Calculated properties

Cu2GeO3 in Cc was studied in r²SCAN with spin–orbit coupling (remark: The undoped crystal's own electrons and holes change the coefficient by 10 μV/K or more up to 10¹⁸ per cm³ at 300 K, up to 10²⁰ at 600 K and up to 10²¹ at 900 K, and the second set's often at heavier doping and lower temperature too. Those values, of which some even have their sign reversed, hang on the gap, and on giving electrons and holes the same relaxation time. r2SCAN usually makes a gap too narrow. HSE06 gives these bands a gap of 1.53 eV), where its σ/τ (no doping, third principal direction, T = 300 K) equals 0.0065 ×10¹⁸ per Ω m s, its σ/τ (no doping, third principal direction, T = 600 K) equals 0.36 ×10¹⁸ per Ω m s and its σ/τ (no doping, third principal direction, T = 900 K) equals 1.7 ×10¹⁸ per Ω m s.